P2Ru2Sr [I4/mmm], isolated Mn solute atom by r2SCAN (remark: it replaces Ru; with a chemical potential of -1.13 eV for the replaced atom) -> heat of solution ΔH_sol from the pure element -0.25 eV
MnP-type platinum silicide, isolated Pd solute atom by r2SCAN (remark: it replaces Pt; with a chemical potential of -1.38 eV for the replaced atom) -> heat of solution ΔH_sol from the pure element -1.10 eV